Calculated properties

formula  symmetry  theory  result
Au2Te2Se  C2/m  PBEsol  unit cell volume (10 atoms) 230.1 Å³; volume per atom 23.01 Å³
ZnBeTe₂  Pmc2₁  r2SCAN+rVV10  unit cell volume 201.2 Å³; number of formula units Z 2
Ir2AlGa  Fm-3m  PET-MAD-S 1.6 (machine-learned potential)  unit cell volume 218.5 Å³; number of atoms in the cell 16
Mo₃Nb  Fm-3m  r²SCAN  volume of the unit cell (Z = 4) 257.9 Å³; volume per atom 16.12 Å³
CdK₄Rb₂P₂Te  R-3m  r²SCAN  unit-cell volume (hexagonal axes) 1218 Å³; number of formula units Z 3
Pd₂FrSb  Pmmn  r2SCAN+rVV10  unit cell volume (8 atoms) 235.5 Å³; volume per atom 29.44 Å³
Fe2VN3  P3m1  PBEsol  unit cell volume (6 atoms) 57.40 Å³
LiInSe  P4/mmm  PBEsol  cell volume 73.43 Å³; number of formula units Z 1; volume per atom 24.48 Å³
thallium hexafluorogermanate (Tl₂GeF₆)  Fm-3m  r²SCAN  cell volume (Z = 4) 619.2 Å³
magnesium niobate (MgNb₂O₆)  C2/m  PBEsol  unit cell volume 221.8 Å³; number of atoms in the cell 18; volume per atom 12.32 Å³
Ni₂Gd₃B₂N₃  I4/mmm  r²SCAN  cell volume V 248.2 Å³; number of formula units Z 2
VNiLa₂O₆  R-3  PBEsol  unit cell volume (hexagonal axes, Z = 3) 346.0 Å³
Pd₈Mn  I4/mmm  r2SCAN+rVV10  volume of the unit cell (18 atoms) 264.5 Å³; volume per atom 14.70 Å³
Al₃LaC₃  P6₃/mmc  PBEsol  unit cell volume (14 atoms) 186.3 Å³
rock-salt YSb  Fm-3m  r²SCAN  unit-cell volume (8 atoms) 239.7 Å³
GeSi₅P₈  Pm  PBE  volume of the unit cell 289.3 Å³; number of formula units Z 1